1. Hf2ZrSnO8 [I-42m]: DFT-PBEsol volume of the unit cell (24 atoms) 266.1 Å³, volume per atom 11.09 Å³
2. HfPt2Ni [P4/mmm]: DFT-r2SCAN volume of the unit cell 60.12 Å³, number of atoms in the cell 4, volume per atom 15.03 Å³
3. Ba2CuZrN3 [Pmma]: r2SCAN+rVV10 volume of the unit cell (Z = 2) 279.7 Å³
4. BaSr5Ga6 [Cm]: DFT-r2SCAN volume of the unit cell (Z = 2) 840.3 Å³
5. monoclinic AlNbO4 [C2/m]: DFT (LDA) volume of the unit cell (Z = 4) 276.9 Å³, volume per atom 11.54 Å³
6. ReTc2Se4 [P1]: DFT-r2SCAN volume of the unit cell 297.5 Å³, number of atoms in the cell 14
7. Pd (palladium): DFT-r2SCAN volume of the unit cell (4 atoms) 59.87 Å³
8. NaLi2SbBr6 [R-3]: PET-OMat-S (machine-learned potential) volume of the unit cell (hexagonal axes) 899.1 Å³, number of formula units Z 3
9. NiAs-type IrSn: DFT (LDA) volume of the unit cell (Z = 2) 74.67 Å³
10. LiTl2VO4 [Cmc2_1]: r2SCAN+rVV10 volume of the unit cell 512.0 Å³, number of formula units Z 4
11. PdAuSb2 [P-3m1]: AM05 volume of the unit cell (4 atoms) 86.44 Å³, volume per atom 21.61 Å³
12. Zr2IrCo [Cmcm]: BEEF-vdW volume of the unit cell (Z = 4) 283.6 Å³, volume per atom 17.72 Å³
13. Li3BiSe2Br2 [R-3m]: r2SCAN+D4 volume of the unit cell (hexagonal axes, 24 atoms) 539.5 Å³
14. Pt5Al [Cmmm]: DFT-PBEsol volume of the unit cell 176.7 Å³, number of formula units Z 2
15. Cu2Zn2SSe3 [Cmmm]: PET-MAD-S 1.6 (machine-learned potential) volume of the unit cell 273.0 Å³, number of atoms in the cell 16
16. L1₁-ordered PtCu: r2SCAN+rVV10 volume of the unit cell (hexagonal axes, 6 atoms) 80.70 Å³
17. Ir3AuSn4 [Pmn2_1]: DFT-r2SCAN volume of the unit cell (Z = 2) 322.2 Å³, volume per atom 20.14 Å³
18. Cu2In3Si2 [C2/m]: DFT-HSE06 (remark: doubtful: it relaxed to a cell whose proportions differ from the given one's by over 8%) volume of the unit cell 264.5 Å³, number of atoms in the cell 14
19. BaPtIn4 [Pmma]: DFT-r2SCAN volume of the unit cell 317.0 Å³, number of atoms in the cell 12, volume per atom 26.42 Å³
20. CsFeRu2O8 [C2/m]: r2SCAN+U volume of the unit cell (Z = 2) 415.9 Å³
21. YPdSn3 [Cmmm]: DFT-r2SCAN volume of the unit cell 494.0 Å³, number of atoms in the cell 20, volume per atom 24.70 Å³
22. Mg2Pd3Sb [C2/m]: DFT-PBEsol volume of the unit cell 196.1 Å³, number of atoms in the cell 12
23. LiSr2AgP2 [P-6m2]: SOGGA11 volume of the unit cell (6 atoms) 144.3 Å³
24. cubic perovskite SrNbO3 [Pm-3m]: PET-OMat-S (machine-learned potential) volume of the unit cell (5 atoms) 68.38 Å³